First-principles data

## LaIrBiO6 in P312
DFT-PBEsol results
frequency of the lowest Γ-point optical mode (negative values denote imaginary frequencies): 68.52 cm^-1

## KScPo2 in P63/mmc
DFT-PBEsol results
frequency of the lowest Γ-point optical mode (negative values denote imaginary frequencies): 24.12 cm^-1

## NaCsCl2 in P4/nmm, tetragonal
MACE-MPA-0+D3(BJ) (machine-learned potential) results
frequency of the lowest Γ-point optical mode (negative values denote imaginary frequencies): 31.08 cm^-1

## Zn4HgSeTe4 in Cm, monoclinic
PET-MAD-S 1.6 (machine-learned potential) results
frequency of the lowest Γ-point optical mode (negative values denote imaginary frequencies): 29.88 cm^-1

## Zr8Ti in P6/mmm, hexagonal
MACE-MPA-0 (machine-learned potential) results
frequency of the lowest Γ-point optical mode (negative values denote imaginary frequencies): 61.18 cm^-1

## NbGaO4 in I-4, tetragonal
PET-MAD-S 1.6 (machine-learned potential) results
frequency of the lowest Γ-point optical mode (negative values denote imaginary frequencies): 63.58 cm^-1

## CuSr2O3 in Immm, orthorhombic, +1% uniaxial strain parallel to [001]
hybrid DFT (HSE06) results
frequency of the lowest Γ-point optical mode (negative values denote imaginary frequencies): 115.1 cm^-1

## GaAlIn2S4 in Cm, monoclinic, (010) biaxial strain, ε_∥ = +1%, ε_⊥ = 0
DFT (r2SCAN) results
frequency of the lowest Γ-point optical mode (negative values denote imaginary frequencies): 35.84 cm^-1
average high-frequency dielectric constant: 7.437
orientationally averaged refractive index in the long-wavelength limit: 2.727

## MoZrN2 in P-6, hexagonal
DFT-PBEsol results
frequency of the lowest Γ-point optical mode (negative values denote imaginary frequencies): 181.1 cm^-1

## Pb2CdS2Se in I4/mmm
PET-MAD-S 1.6 (machine-learned potential) results
frequency of the lowest Γ-point optical mode (negative values denote imaginary frequencies): 32.40 cm^-1

## Al2Ru2Ge in P-3m1, trigonal
DFT-PBEsol results
frequency of the lowest Γ-point optical mode (negative values denote imaginary frequencies): 102.0 cm^-1

## AgGeP in R3m, on the lattice of AuGeP
DFT (r2SCAN) results
frequency of the lowest Γ-point optical mode (negative values denote imaginary frequencies): 62.69 cm^-1

## Pb2Y5O12 in C2/m, monoclinic, lattice fixed to that of Y5Ge2O12
DFT (r2SCAN) results
frequency of the lowest Γ-point optical mode (negative values denote imaginary frequencies): 51.82 cm^-1

## B1 YN, (110) biaxial strain, ε = -0.8%
DFT (LDA) results
frequency of the lowest Γ-point optical mode (negative values denote imaginary frequencies): 180.7 cm^-1

## tetradymite (Bi2Te2S) in R-3m, rhombohedral, ε = -3% along [11-20], all other strain components zero
r2SCAN+rVV10 results
frequency of the lowest Γ-point optical mode (negative values denote imaginary frequencies): 36.38 cm^-1

## Ag2KRbTe2 in P-3m1, trigonal
DFT-PBEsol results
frequency of the lowest Γ-point optical mode (negative values denote imaginary frequencies): 35.73 cm^-1

## Sn3GeO8 in P-4m2, tetragonal, (110) biaxial strain, ε_∥ = +2%, ε_⊥ = 0
DFT-PBEsol results
frequency of the lowest Γ-point optical mode (negative values denote imaginary frequencies): 47.56 cm^-1

## Zn3PbSe2Te2 in Amm2, orthorhombic
DFT (r2SCAN) results
frequency of the lowest Γ-point optical mode (negative values denote imaginary frequencies): 33.76 cm^-1
average high-frequency dielectric constant: 8.878
orientationally averaged refractive index in the long-wavelength limit: 2.980

## Ni3In2Te2 in R-3m
DFT-PBEsol results
frequency of the lowest Γ-point optical mode (negative values denote imaginary frequencies): -28.98 cm^-1

## Fe2Pt3Ni2 in Cm
PET-OMat-S (machine-learned potential) results
frequency of the lowest Γ-point optical mode (negative values denote imaginary frequencies): 74.59 cm^-1

## L10 PtV
WC results
frequency of the lowest Γ-point optical mode (negative values denote imaginary frequencies): 166.7 cm^-1

## TaVIr2O8 in Immm, +1% biaxial strain in the (001) plane, other dimensions held
DFT (r2SCAN) results
frequency of the lowest Γ-point optical mode (negative values denote imaginary frequencies): 73.61 cm^-1

## Pb3GeSi6 in R3m, rhombohedral, lattice fixed to that of Sn3GeSi6
DFT-PBEsol results
frequency of the lowest Γ-point optical mode (negative values denote imaginary frequencies): 24.01 cm^-1

## ZnCd2BeTe4 in R3m, rhombohedral, (0001) biaxial strain, ε = +3%
PET-OMAD-S (machine-learned potential) results
frequency of the lowest Γ-point optical mode (negative values denote imaginary frequencies): 28.00 cm^-1